Dy2NiSn6 (space group No. 65), (110) face, terminated by Sn over Ni and, on the other side, terminated by Sn over Dy
functional: DFT-r2SCAN
mean surface energy: 0.88 J/m²
mean tensile surface stress averaged over directions: 1.3 N/m